Computed values

Within r2SCAN+rVV10, YSc3C3 (P213) is found to have a cell volume of 401.8 Å³, a number of formula units Z of 4 and a volume per atom of 14.35 Å³.
YSc3Hf4Ag4 (Cm) was studied in GGA-PBEsol, where its cell volume (Z = 2) equals 493.5 Å³.